DFT results

When a praseodymium substitutional on calcium in trigonal NbAl$_3$Ca$_3$Si$_2$O$_{14}$ [P321, no. 150] (in the growth that favours it most) is calculated with r2SCAN with HSE06 band edges (remark: further charges may be stable), the formation energy at the VBM for charge state +1 is -3.84 eV.
When a niobium substitutional on tin in 2H-stannic sulfide (in the growth that favours it most) is calculated with r2SCAN+rVV10 with HSE06 band edges, the formation energy at the VBM for charge state +1 is -0.30 eV, the formation energy at the VBM for charge state 0 is 1.07 eV, the formation energy at the VBM for charge state -1 is 3.11 eV and the formation energy at the VBM for charge state -3 is 8.17 eV.